## trigonal NiCoSnF<sub>6</sub> [P312, trigonal]
r2SCAN+U results
theoretical minimum direct band gap: 3.42 eV
theoretical E<sub>gap</sub> with SO coupling: 3.41 eV

## 2H-SnS<sub>2</sub> [P-3m1, trigonal]
HSE06+D3 results
theoretical minimum direct band gap: 2.84 eV
theoretical E<sub>gap</sub> with SO coupling: 2.19 eV
calculated density: 4.65 g/cm^3
energy above the convex hull of competing phases: -81 meV per atom
experiment: smallest direct gap 2.88 eV (CdI2 type, single crystal, forbidden direct transitions, optical absorption), band gap 2.21 eV (CdI2 type, single crystal, 300 K, indirect, allowed transitions, optical absorption), density 4.6 g/cm³ (specific gravity relative to water)

## monoclinic C<sub>13</sub>H<sub>23</sub>ClO [P2<sub>1</sub>, monoclinic]
HSE results
theoretical minimum direct band gap: 6.26 eV
theoretical E<sub>gap</sub> with SO coupling: 6.26 eV

## tetragonal LaCdAsO [P4/nmm, tetragonal]
HSE results
theoretical minimum direct band gap: 1.84 eV
theoretical E<sub>gap</sub> with SO coupling: 1.74 eV